Within r2SCAN with HSE06 band edges, a silicon substitutional on aluminum in La3AlO6 (Cmc2_1) (in the growth that favours it most) (remark: further charges may be stable) is found to have a charge-state +1 formation energy (EF at the VB maximum) of -4.09 eV. A tin-on-calcium antisite in CaSnO3 (R-3) (in the growth that favours it most) was studied in r2SCAN with HSE06 band edges (remark: further charges may be stable), where its charge-state +2 formation energy (EF at the VB maximum) equals -5.47 eV, its charge-state +1 formation energy (EF at the VB maximum) equals -1.91 eV and its charge-state 0 formation energy (EF at the VB maximum) equals 1.32 eV. Within r2SCAN with HSE06 band edges, an antimony substitutional on tellurium in SrGeTeO6 (P312) (in the growth that favours it most) (remark: further charges may be stable) is found to have a charge-state +1 formation energy (EF at the VB maximum) of 2.03 eV, a charge-state 0 formation energy (EF at the VB maximum) of 1.65 eV and a charge-state -1 formation energy (EF at the VB maximum) of 3.55 eV. An oxygen interstitial in SrBe3O4 (P-62c) (in the growth that favours it most) was studied in r2SCAN with HSE06 band edges, where its charge-state +1 formation energy (EF at the VB maximum) equals 1.51 eV, its charge-state 0 formation energy (EF at the VB maximum) equals 1.85 eV, its charge-state -1 formation energy (EF at the VB maximum) equals 3.79 eV and its charge-state -2 formation energy (EF at the VB maximum) equals 6.00 eV. Within r2SCAN with HSE06 band edges, a hafnium substitutional on yttrium in B1 YN (in the growth that favours it most) (remark: further charges may be stable; Its formation energy is below zero at every Fermi level, so either the crystal takes up this defect in bulk, or a competing phase that would limit it isn't listed) is found to have a charge-state +1 formation energy (EF at the VB maximum) of -1.53 eV and a charge-state 0 formation energy (EF at the VB maximum) of -0.43 eV. An oxygen substitutional on nitrogen in cubic Cu3N (in equilibrium with the phases into which the crystal would decompose) was studied in r2SCAN with HSE06 band edges, where its charge-state 0 formation energy (EF at the VB maximum) equals 0.99 eV. Within r2SCAN with HSE06 band edges, a lutetium interstitial in Lu6WO12 (R-3) (in the growth that favours it most) is found to have a charge-state +3 formation energy (EF at the VB maximum) of -4.70 eV and a charge-state +2 formation energy (EF at the VB maximum) of -1.83 eV. A manganese substitutional on beryllium in Be2Si2As3P (C2) (in the growth that favours it most) was studied in r2SCAN with HSE06 band edges (remark: further charges may be stable), where its charge-state -1 formation energy (EF at the VB maximum) equals 2.54 eV. Ti on Al's site in SrAl2O4 (P21) (site 2a at 0.27 0.65 0.2, in the growth that favours it most) was studied in r2SCAN with HSE06 band edges, where its charge-state +1 formation energy (EF at the VB maximum) equals -3.38 eV and its charge-state -1 formation energy (EF at the VB maximum) equals 7.84 eV. Within r2SCAN+rVV10 with HSE06 band edges, a silver interstitial in BaAgSb (P6_3/mmc) (in the growth that favours it most) is found to have a charge-state +2 formation energy (EF at the VB maximum) of 2.30 eV, a charge-state +1 formation energy (EF at the VB maximum) of 1.50 eV, a charge-state -1 formation energy (EF at the VB maximum) of 2.21 eV, a charge-state -2 formation energy (EF at the VB maximum) of 3.07 eV and a charge-state -3 formation energy (EF at the VB maximum) of 4.08 eV. Lithium at an interstitial site in 10H-SiC (P3m1) (in the growth that favours it most) was studied in r2SCAN with HSE06 band edges, where its charge-state +1 formation energy (EF at the VB maximum) equals -0.13 eV and its charge-state 0 formation energy (EF at the VB maximum) equals 2.71 eV. Within r2SCAN with HSE06 band edges, Al on Sc's site in Sc2S3 (P-1) (site 2i at 0.33 0.84 0.48, in the growth that favours it most) is found to have a charge-state +2 formation energy (EF at the VB maximum) of 0.42 eV, a charge-state +1 formation energy (EF at the VB maximum) of 0.35 eV and a charge-state 0 formation energy (EF at the VB maximum) of 0.36 eV. Within r2SCAN with HSE06 band edges, a cadmium interstitial in CdPdF6 (R-3) (in the growth that favours it most) (remark: further charges may be stable) is found to have a charge-state +2 formation energy (EF at the VB maximum) of -2.84 eV, a charge-state +1 formation energy (EF at the VB maximum) of -0.43 eV and a charge-state 0 formation energy (EF at the VB maximum) of 3.30 eV. Within r2SCAN with HSE06 band edges, a fluorine substitutional on sulfur in 6H-ZnS (site 2b at 1/3 2/3 0.29, in the growth that favours it most) is found to have a charge-state +1 formation energy (EF at the VB maximum) of -0.70 eV and a charge-state -1 formation energy (EF at the VB maximum) of 4.36 eV. Within r2SCAN with HSE06 band edges, a lanthanum substitutional on barium in BaSiN2 (Cmce) (in the growth that favours it most) (remark: further charges may be stable) is found to have a charge-state +1 formation energy (EF at the VB maximum) of -1.77 eV. Interstitial H in LuBi3O6 (R-3) (in the growth that favours it most) was studied in r2SCAN with HSE06 band edges, where its charge-state +1 formation energy (EF at the VB maximum) equals -1.50 eV and its charge-state -1 formation energy (EF at the VB maximum) equals 3.51 eV.